HSE06 gives the Ba_{Hf}-Ti_{Hf} associate in baddeleyite-type HfO2 (remark: shallow levels aren't counted) a most negative stable charge state of -3 e.

HSE06 predicts that the Si_{Hf}-Y_{Hf} associate in hafnon (HfO4Si) (remark: shallow levels aren't counted) has a most negative stable charge state of -3 e.

HSE06 gives Si vacancy in diamond cubic Si in Fd-3m (remark: the host may rearrange around v_Si(-2); shallow levels aren't counted) a most negative stable charge state of -2 e.

HSE06 predicts that the N_{O}-V_{Zn} associate in indium gallium zinc oxide InGaZnO4 in #10 (ordered alloy phase) (remark: N_O–v_Zn can rearrange into a lower defect; shallow levels aren't counted) has a most negative stable charge state of -2 e.

HSE06 predicts that the V_{Ti} defect in tetragonal O3SrTi (remark: sensitive to the host's soft mode; the perfect host can distort, which the reference lacks; v_Ti can rearrange into a lower defect; shallow levels aren't counted) has a most negative stable charge state of -4 e.